Simulation summary

DFT-LDA predicts that Co2IrAl3 [P-3m1] has an energy of mixing from CoAl and IrAl in the Pm-3m structure of 10.09 meV/atom.